| Formula | Space group | Theory | Remark | Result |
|---|---|---|---|---|
| Al1 Fe3 Li1 N8 Si3 | P-4 | r²SCAN | the magnetic order is undecided | net magnetisation per formula unit 4.0 μB |
| Ag1 F6 Mn1 | P-1 | r²SCAN+U | - | total spin moment per formula unit 2.0 μB |
| Cr1 Fe1 Pt2 | Pmm2 | r²SCAN | not the ground state | magnetic moment per formula unit 6.30 μB |
| In1 Po1 Th1 | Pnma | r²SCAN | - | magnetic moment 0.00 μB/formula unit |
| Co1 Ga1 Rh1 Ti1 | F-43m | r²SCAN | not the ground state | total spin moment 1.00 μB per formula unit |
| Mn5 Ni2 Pd1 Pt2 | P4/mmm | MS-B86bl | another spin order may be lower | total magnetization 22.45 μB per formula unit |
| CsErZnSe3 | Cmcm | HSEsol | 4f moments left out | total magnetic moment per formula unit 0.00 μB |
| Gd1 Ge1 Na1 O4 | Pnma | PBE0 | the magnetic order is undecided | total spin moment 0.00 μB/formula unit |
| SrRuCoO6 | P-31m | GGA-PBEsol | another spin order may be lower | total magnetic moment 1.78 μB per formula unit |
| Co4 Ga3 Hf1 | Im-3m | r²SCAN | another spin order may be lower | magnetic moment 1.53 μB per formula unit |
| Fe1 Ge2 Zr2 | P4/mbm | r²SCAN | - | magnetic moment 0.00 μB/formula unit |
| Br9 K4 Pu2 | P-3c1 | r²SCAN+U | - | total spin moment 11.00 μB per formula unit |
| CsTa26Nb4S4 | Fmmm | r²SCAN | - | magnetic moment 0.00 μB/formula unit |
| Ba1 La1 O8 Y4 | Pmc21 | r²SCAN | - | total spin moment per formula unit 0.00 μB |
| Cs1 F5 Mg2 | I41md | GGA-PBE | - | net magnetisation per formula unit 0.00 μB |
| Zr2AsTe2 | R-3m | r²SCAN | - | net moment 0.00 μB/formula unit |